First-principles data

According to r²SCAN, Zn3GeTe2F6 (C2) has an E_above_hull of 44 meV/atom, a cohesion energy of 3.42 eV per atom, a ρ of 5.19 g/cm³ and a formation enthalpy with spin-orbit coupling of -1.910 eV per atom. At the r²SCAN level, YCuOSe (P4/nmm) shows an E_above_hull of 13 meV/atom, a cohesion energy of 5.53 eV per atom and a ρ of 6.27 g/cm³. At the r²SCAN+rVV10 level, KAgScCl6 (C2, No. 5) shows an E_above_hull of 43 meV/atom, a cohesion energy of 3.61 eV per atom and a ρ of 2.69 g/cm³. At the r²SCAN+rVV10 level, Cs2SiTe2Se (C2/m, No. 12) shows an E_above_hull of 1 meV/atom, a cohesion energy of 3.31 eV per atom, a ρ of 4.18 g/cm³ and a formation enthalpy with spin-orbit coupling of -0.955 eV per atom. According to r²SCAN+rVV10, Cu2U3O8(CO3)2(OH)2·4H2O (P-1, No. 2) has an E_above_hull of 4 meV/atom, a cohesion energy of 5.11 eV per atom, a ρ of 4.84 g/cm³ and a formation enthalpy with spin-orbit coupling of -1.826 eV per atom. In experiments on Cu2U3O8(CO3)2(OH)2·4H2O (P-1), the density is 4.71 g/cm³ (roubaultite, calculated from X-ray cell). At the r²SCAN+rVV10 level, C10H10Cd2N4O10 (P2_1/c, No. 14) shows an E_above_hull of 128 meV/atom, a cohesion energy of 4.90 eV per atom and a ρ of 2.70 g/cm³. At the r²SCAN+U level, NaBaNpBr6 (P-31c, No. 163) shows an E_above_hull of 44 meV/atom and a ρ of 4.28 g/cm³. According to r²SCAN+rVV10, NbOI2Cl (C2) has an E_above_hull of 2 meV/atom, a cohesion energy of 4.23 eV per atom, a ρ of 4.56 g/cm³ and a formation enthalpy with spin-orbit coupling of -1.460 eV per atom.